Simulation summary

Task: estimate the r²SCAN result for Ba2Au4ZnIn3 (space group P-4m2).
Answer: average Bader volume of Ba 27.3 Å^3, average Bader volume of Au 29.2 Å^3, average Bader volume of Zn 18.1 Å^3 and average Bader volume of In 22.2 Å^3

Q: What does HSE06 give for Sr3Ga2(SeO3)6 (space group R-3c)?
A: The calculated E_g (direct) is 5.44 eV and the calculated band gap including spin-orbit coupling is 5.36 eV.

Q: What does r²SCAN give for Mo4Ru (space group C2/m)?
A: The C44 is 118 GPa, the C55 is 111 GPa, the C66 is 130 GPa, the C15 is -40.0 GPa, the C25 is 37.7 GPa and the C35 is -9.6 GPa.

Q: What does r²SCAN give for Sc12Co6Sb (space group Im-3, no. 204)?
A: The saturation magnetization is 0.031 T and the spin polarisation P(E_F) is 56 %.

Q: What does r²SCAN give for Ca3AsN (space group Pm-3m)?
A: The highest polar longitudinal optical phonon frequency is 475 cm-1.

Task: estimate the r²SCAN result for Ba4Zn3AgGe4 (space group I-42m, no. 121).
Answer: lowest zone-center optical phonon frequency (negative if imaginary) 41.53 cm-1

Task: estimate the HSE06 result for ZrSnSe4 (space group Imm2, no. 44).
Answer: calculated E_g (direct) 1.21 eV

Q: What does optB88-vdW give for Ta2WMn (space group P4/mmm)?
A: The density of states N(E) averaged over approximately E_F ± 0.4 eV is 0.598 states/eV per atom.